Calculated properties

PBE0 run on SrIF5 [Cm] finished: E_f = -2.52 eV per atom
r²SCAN run on LiGaO2 [I41/amd] finished: E_f = -2.14 eV per atom
r2SCAN+rVV10 run on Ni4AlPSe4 [P4/n] finished: E_f = -0.36 eV per atom
RPA@r2SCAN run on HfPtSe4 [C2/m] finished: E_f = -0.87 eV per atom
r²SCAN run on Mg2ZrNi [P4mm] finished: E_f = -0.12 eV per atom
r²SCAN run on cubic CaZrF6 [Fm-3m] finished: E_f = -4.13 eV per atom
SCAN+rVV10 run on Y3CuZn3Si2 [P-62m] (remark: doubtful: it includes the strain energy of another functional's geometry) finished: E_f = -0.65 eV per atom
MACE-MPA-0 (machine-learned potential) run on Hf3SnH [Pm-3m] finished: E_f = -0.35 eV per atom
r²SCAN run on Sr2Pt6Si [R-3m] finished: E_f = -0.83 eV per atom
LAK run on Cd2STe [I4_1/amd] finished: E_f = -0.54 eV per atom
LAK run on InGaAl4N5As [Cm] (remark: doubtful: it includes the strain energy of another functional's geometry) finished: E_f = -0.88 eV per atom
r²SCAN run on SrMg(TeO3)2 [Pnma] finished: E_f = -1.98 eV per atom